Simulation summary

DFT (PBEsol) predicts that wurtzite CdO has a unit cell volume of 64.90 Å³, a number of formula units Z of 2 and a volume per atom of 16.22 Å³.